Computed values

Calculations on LiLa(CO3)2 in C2/c (T/K = 600) with r2SCAN yield a v_median of heat-carrying phonons of 2.9 km s⁻¹.
Calculations on NiPS3 in C2/m (at 600 K) with r2SCAN+rVV10 yield a median vg (heat carriers, highest-κ direction) of 3.3 km s⁻¹ and a median phonon lifetime (heat-carrying modes, κ_max direction) of 7.0 ps.
With r2SCAN+rVV10, we obtain for alpha-tin monoxide in P4/nmm (T/K = 300) a median vg (heat carriers, highest-κ direction) of 2.1 km s⁻¹ and a median phonon lifetime (heat-carrying modes, κ_max direction) of 11 ps.
Calculations on Cr2SiO4 in Fddd (at 300 K) with r2SCAN+U yield a median vg (heat carriers, lowest-κ direction) of 2.2 km s⁻¹ and a median relaxation time τ of the heat carriers in the most thermally resistive direction of 15 ps.
Calculations on In2(CN2)3 in R-3c (at 600 K) with r2SCAN yield a v_median of heat-carrying phonons of 2.6 km s⁻¹.
Calculations on NiScF5 in C2/c (T/K = 300) with r2SCAN+U yield a median vg (heat carriers, highest-κ direction) of 3.3 km s⁻¹ and a median phonon lifetime (heat-carrying modes, κ_max direction) of 2.0 ps.
Calculations on Mo2TeSe3 in P-6m2 (T/K = 600) with r2SCAN+rVV10 yield a median vg (heat carriers, lowest-κ direction) of 1.4 km s⁻¹ and a median relaxation time τ of the heat carriers in the most thermally resistive direction of 66 ps.
Calculations on MgHgSe2 in Pmn21 (T/K = 300) with r2SCAN+rVV10 yield a median vg (heat carriers, highest-κ direction) of 1.5 km s⁻¹ and a median phonon lifetime (heat-carrying modes, κ_max direction) of 4.1 ps.
Calculations on Ag6CrSiO8 in I41/amd (at 300 K) with r2SCAN yield a v_median of heat-carrying phonons of 1.7 km s⁻¹ and a median phonon scattering time for heat-carrying modes of 4.5 ps.
Calculations on NaErO2 in R-3m (T/K = 300) with r2SCAN yield a median vg (heat carriers, lowest-κ direction) of 2.0 km s⁻¹ and a median relaxation time τ of the heat carriers in the most thermally resistive direction of 19 ps.
With r2SCAN, we obtain for dysprosium oxysulfate (Dy2O2(SO4)) in C2/c (T/K = 300) a median vg (heat carriers, highest-κ direction) of 1.8 km s⁻¹ and a median phonon lifetime (heat-carrying modes, κ_max direction) of 5.2 ps.
With r2SCAN+rVV10, we obtain for AuGaSe2 in P42/m (T/K = 300) a median vg (heat carriers, lowest-κ direction) of 0.73 km s⁻¹ and a median relaxation time τ of the heat carriers in the most thermally resistive direction of 17 ps.
Calculations on tetragonal La-1111 (T/K = 600) with r2SCAN yield a median vg (heat carriers, highest-κ direction) of 2.0 km s⁻¹ and a median phonon lifetime (heat-carrying modes, κ_max direction) of 6.5 ps.
With r2SCAN, we obtain for CsCr5Se8 in C2/m (T/K = 600) a median vg (heat carriers, lowest-κ direction) of 1.4 km s⁻¹ and a median relaxation time τ of the heat carriers in the most thermally resistive direction of 10 ps.
With r2SCAN, we obtain for LaAu2(SO4)4 in C2/m (at 600 K) a median vg (heat carriers, lowest-κ direction) of 1.3 km s⁻¹ and a median relaxation time τ of the heat carriers in the most thermally resistive direction of 4.2 ps.
With r2SCAN+U, we obtain for FeP3O11 in C2/c (T/K = 600) a median vg (heat carriers, lowest-κ direction) of 1.4 km s⁻¹ and a median relaxation time τ of the heat carriers in the most thermally resistive direction of 2.0 ps.